[rev-vdW-DF2] Sn3Se5Te (Cm, #8): unit cell volume = 475.7 Å³, number of atoms in the cell = 18
[PBE] InAuYMg (F-43m, #216): unit-cell volume (Z = 4) = 358.8 Å³